crystal  symmetry  theory  result
calcite-type VBO3  -  optB88-vdW  local spin moment on V 1.59 μB
TlPaI6  C2/m, no. 12  r2SCAN+rVV10  valence-band effective DOS at 300 K 5.9e+19 cm⁻³; energy separation ΔE to the next valence band 0.03 eV